Computed values

antiperovskite Sc3InN (Pm-3m), Sn substituting for In, 1 in 7 / MS0 / density of states within about 0.4 eV of the Fermi level: 0.481 states/eV per atom
iodine(I) chloride (#14) / r2SCAN+rVV10 shifted to the HSE06 gap / calculated onset above band gap: 0.21 eV / onset of direct absorption at 10 per μm: 3.08 eV / direct absorption at 589 nm: 0.00 per μm / efficiency of an ideal solar cell 0.5 μm thick by direct absorption: 11.0 %
Ca2ScZrBi4 (P2/m) / r2SCAN+rVV10 / calculated band gap with spin-orbit coupling: 0.00 eV
B27-titanium monoboride, at 300 K / r2SCAN (remark: metallic, and in good metals electrons carry most of the heat; the lattice part leaves out scattering by electrons, so may be too high) / electronic thermal conductivity by Wiedemann Franz at 300 K: 46 W/(m K) / lattice thermal conductivity: 77 W/(m K) / isotopically pure lattice thermal conductivity: 85 W/(m K) / lattice thermal conductivity in 100 nm grains: 26 W/(m K) / lattice thermal diffusivity: 28 mm²/s / isochoric heat capacity: 2.75 MJ/(m³ K) / heat capacity weighted anharmonic linewidth percent of frequency: 0.35 [experiment: TiB (Pnma): thermal conductivity = 19.5 W/(m K) (ceramic, nanostructured, hot-pressed)]